Computed values

Within r²SCAN, CaTe₂O₅ (No. 60) is found to have a Te–O nearest-neighbor distance of 1.85 Å and a Ca–O nearest-neighbor distance of 2.31 Å.

Within r²SCAN, Ta₂V₄Si₃C₃ (No. 15) is found to have a V–C nearest-neighbor distance of 2.03 Å, a Ta–C nearest-neighbor distance of 2.17 Å and a V–Si nearest-neighbor distance of 2.54 Å.

Y₄In (No. 87) was studied in r²SCAN, where its nearest-neighbour Y–Y distance equals 3.38 Å and its Y–In nearest-neighbor distance equals 3.45 Å.

SrCa₃Zn (No. 11) was studied in r²SCAN, where its Ca–Zn nearest-neighbor distance equals 3.06 Å and its Sr–Zn nearest-neighbor distance equals 3.36 Å.

Er₂YbS₄ (No. 62) was studied in r²SCAN, where its Er–S nearest-neighbor distance equals 2.68 Å and its Yb–S nearest-neighbor distance equals 2.82 Å.

Within r²SCAN+rVV10, C5H10ClN3 (P21/c) is found to have a H–N nearest-neighbor distance of 1.03 Å, a C–H nearest-neighbor distance of 1.08 Å, a C–N nearest-neighbor distance of 1.33 Å, a nearest-neighbour C–C distance of 1.37 Å and a H–Cl nearest-neighbor distance of 2.13 Å.

Within r²SCAN, LaGaSn (No. 9) is found to have a Ga–Sn nearest-neighbor distance of 2.66 Å and a La–Ga nearest-neighbor distance of 3.11 Å.

Ca₇Ge₆ (No. 62) was studied in r²SCAN, where its nearest-neighbour Ge–Ge distance equals 2.51 Å and its Ca–Ge nearest-neighbor distance equals 2.94 Å.